| Crystal | Symmetry | Method | Result | observed |
|---|---|---|---|---|
| rhombohedral SnCr2CdO6 | R3 | HSE | size of the largest magnetic moment inside any chromium atomic sphere 2.48 μB | - |
| orthorhombic AuSr2F6 | Cmce | HSE | size of the largest magnetic moment inside any gold atomic sphere 0.61 μB | - |
| triclinic RuCoYb2O6 | P-1 | HSE | size of the largest magnetic moment inside any cobalt atomic sphere 2.56 μB; size of the largest magnetic moment inside any ruthenium atomic sphere 1.14 μB; size of the largest magnetic moment inside any ytterbium atomic sphere 0.98 μB | - |
| Co2In2O7 | I41/amd | HSE | size of the largest magnetic moment inside any cobalt atomic sphere 1.04 μB | - |
| MgFeIrO6 | P-31c | HSE | size of the largest magnetic moment inside any iron atomic sphere 4.01 μB; size of the largest magnetic moment inside any iridium atomic sphere 0.78 μB | - |
| monoclinic TlMnF4·H2O | C2/c | HSE | size of the largest magnetic moment inside any manganese atomic sphere 3.29 μB | TlMnF4(H2O) (phase not stated): ordered moment = 3.39 μB (powder, for Mn, neutron diffraction) |
| rhombohedral CrTlNa2Br6 | R3 | HSE | size of the largest magnetic moment inside any chromium atomic sphere 2.95 μB | - |
| trigonal PdFeKF6 | P312 | HSE | size of the largest magnetic moment inside any iron atomic sphere 4.13 μB; size of the largest magnetic moment inside any palladium atomic sphere 1.47 μB | - |